Calculated properties

We ran GW (G₀W₀@r2SCAN) on Ba1 Mg2 Sb2 (space group P-3m1) and found that its theoretical bandgap is 1.72 eV.